Calculated properties

With r²SCAN, we obtain for Cs<sub>2</sub>TlGaH<sub>6</sub> in Fm-3m a unit-cell volume (Z = 4) of 680.4 Å³ and a volume per atom of 17.01 Å³. With revTPSS, we obtain for Sc<sub>5</sub>TiN<sub>6</sub> in C2/m a unit-cell volume (Z = 2) of 263.3 Å³. With SevenNet-0 (machine-learned potential), we obtain for HgTe in F-43m a unit-cell volume (8 atoms) of 296.1 Å³. With GGA-PBEsol, we obtain for MoNbWC<sub>3</sub> in P3m1 a unit-cell volume (Z = 1) of 62.69 Å³. With GGA-PBE, we obtain for BaTaAu<sub>4</sub>Al<sub>4</sub> in P4mm a unit-cell volume of 202.4 Å³ and a number of atoms in the cell of 10. Calculations on YGaO<sub>3</sub> in R32 with revPBE yield a unit-cell volume (hexagonal axes) of 379.9 Å³, a number of atoms in the cell of 30 and a volume per atom of 12.66 Å³. Calculations on Pt<sub>31</sub>HfS<sub>32</sub> in Imm2 with r²SCAN yield a unit-cell volume of 2408 Å³ and a number of formula units Z of 2. Calculations on B20 CrSi with r²SCAN yield a unit-cell volume (8 atoms) of 98.64 Å³. With r²SCAN, we obtain for Na<sub>2</sub>Ca<sub>2</sub>ReO<sub>6</sub> in C2/m a unit-cell volume (Z = 2) of 308.9 Å³. With GGA-PBE, we obtain for Pb<sub>2</sub>SiGe<sub>3</sub> in P3m1 a unit-cell volume of 180.1 Å³, a number of formula units Z of 1 and a volume per atom of 30.01 Å³. Calculations on WRu<sub>3</sub>CoSi<sub>5</sub> in P4mm with PET-OMat-S (machine-learned potential) yield a unit-cell volume (10 atoms) of 126.3 Å³. Calculations on KBa<sub>2</sub>LaS<sub>4</sub> in Cmmm with r²SCAN+rVV10 yield a unit-cell volume (16 atoms) of 493.4 Å³. Calculations on Li<sub>3</sub>SmTe<sub>3</sub> in R-3 with r²SCAN+rVV10 yield a unit-cell volume (hexagonal axes, Z = 6) of 1177 Å³ and a volume per atom of 28.02 Å³. Calculations on TiNbAl in P63/mmc with r²SCAN yield a unit-cell volume of 100.1 Å³ and a number of atoms in the cell of 6. With GGA-PBE, we obtain for 4H-Cu in P63/mmc a unit-cell volume (4 atoms) of 47.96 Å³ and a volume per atom of 11.99 Å³. With r²SCAN, we obtain for La2Ag2Al in C2/m a unit-cell volume of 524.0 Å³ and a number of atoms in the cell of 20. With DFT-LDA, we obtain for Zr<sub>4</sub>CN<sub>3</sub> in Pm-3m a unit-cell volume (8 atoms) of 94.46 Å³. Calculations on Y<sub>2</sub>RuO<sub>7</sub> in P-1 with r²SCAN+rVV10 yield a unit-cell volume (20 atoms) of 284.6 Å³ and a volume per atom of 14.23 Å³. Calculations on Ga3Al2As5 in R3m with r²SCAN yield a unit-cell volume (hexagonal axes, 30 atoms) of 684.3 Å³. With r²SCAN+rVV10, we obtain for HfTeS in Aem2 a unit-cell volume of 326.0 Å³ and a number of atoms in the cell of 12. Calculations on Na2ZnSe2 in Ibam with r²SCAN+rVV10 yield a unit-cell volume of 460.2 Å³ and a number of atoms in the cell of 20. Calculations on cubic BaF2 in Fm-3m with r²SCAN yield a unit-cell volume (12 atoms) of 236.8 Å³ and a volume per atom of 19.73 Å³. With BEEF-vdW, we obtain for Cd<sub>3</sub>Mg<sub>3</sub>S<sub>5</sub>Te in P3m1 a unit-cell volume of 316.3 Å³, a number of atoms in the cell of 12 and a volume per atom of 26.36 Å³. Calculations on PbZrO<sub>3</sub> in P4mm with MACE-MPA-0 (machine-learned potential) yield a unit-cell volume (Z = 1) of 75.96 Å³.